Task: estimate the r2SCAN+rVV10 result for HgSnCl2 (space group R-3m).
Answer: nearest-neighbour Sn–Cl distance 2.85 Å and nearest-neighbour Hg–Cl distance 3.69 Å

Q: What does DFT (r2SCAN) give for Sc4SnN2S (space group P-6m2)?
A: The nearest-neighbour Sc–N distance is 2.26 Å, the nearest-neighbour Sc–S distance is 2.60 Å and the nearest-neighbour Sc–Sn distance is 3.07 Å.

Task: estimate the DFT (r2SCAN) result for La2Ru3Si5 (space group Ibam).
Answer: nearest-neighbour Ru–Si distance 2.45 Å and nearest-neighbour La–Si distance 3.04 Å

Q: What does DFT (r2SCAN) give for Ti4IrIn (space group C2/m)?
A: The nearest-neighbour Ti–Ir distance is 2.68 Å and the nearest-neighbour Ti–In distance is 2.85 Å.

Q: What does DFT (r2SCAN) give for Ni13Rh2 (space group P-1)?
A: The minimum Ni–Ni interatomic distance is 2.43 Å and the nearest-neighbour Ni–Rh distance is 2.49 Å.

Task: estimate the DFT (r2SCAN) result for LaCoAuGe2 (space group I-4m2).
Answer: minimum Ge–Ge interatomic distance 2.53 Å, nearest-neighbour Au–Ge distance 2.54 Å, nearest-neighbour Co–Ge distance 2.54 Å and nearest-neighbour La–Ge distance 3.28 Å

Task: estimate the DFT (r2SCAN) result for Sr2Au4In5 (space group Immm).
Answer: nearest-neighbour Au–In distance 2.79 Å and nearest-neighbour Sr–Au distance 3.14 Å

Task: estimate the DFT (r2SCAN) result for Sr2LaF8 (space group Immm).
Answer: minimum F–F interatomic distance 2.01 Å, nearest-neighbour La–F distance 2.47 Å and nearest-neighbour Sr–F distance 2.49 Å